DFT results

Calculations on ZnTiGa2 (P4/mmm) with WC yield a unit cell volume of 58.75 Å³, a number of formula units Z of 1 and a volume per atom of 14.69 Å³.
With r2SCAN meta-GGA, we obtain for cubic VPt2Al (Fm-3m) a cell volume V (Z = 4) of 237.4 Å³ and a volume per atom of 14.84 Å³.